Computed values

PBEsol run on TaSiTe in P4/nmm finished: unit cell volume = 123.7 Å³, number of formula units Z = 2
PBE+D3(BJ) run on W2Re2S7Se in Pm finished: volume of the unit cell = 210.4 Å³, number of formula units Z = 1, volume per atom = 17.53 Å³
PET-OMat-S (machine-learned potential) run on Fe4STe3 in Pmm2 (remark: doubtful: it relaxed to a cell whose proportions differ from the given one's by over 8%) finished: unit cell volume = 179.1 Å³, number of atoms in the cell = 8, volume per atom = 22.39 Å³
r2SCAN run on Sr2VInAl2S8 in P-42m finished: unit cell volume (Z = 1) = 348.2 Å³